Calculated properties

| Crystal | Space group | Theory | Remark | Total magnetic moment [μB/formula unit] |
|---|---|---|---|---|
| Ba2Ta3WO12 | R-3m | r²SCAN+U | - | 0.00 |
| SmBiAl2Mo2O12 | P21 | r²SCAN+U | 4f moments left out | 0.00 |
| Cr2GeC | R-3m | r²SCAN | - | 0.00 |
| CrPt2 | Cmcm | vdW-DF-cx | another spin order may be lower | 2.60 |